r2SCAN+rVV10 gives melt-quenched amorphous 34.2In2O3–38.9SnO2–16.1ZnO–10.7GeO2 (mol%) (remark: a learned potential made the glass) a mass density of 6.49 g/cc. r2SCAN gives Mg2N2Sr (#164) a 1D u_rms(Sr) at 298 K of 0.079 angstrom, a 1D u_rms(Mg) at 298 K of 0.074 angstrom and a 1D u_rms(N) at 298 K of 0.074 angstrom.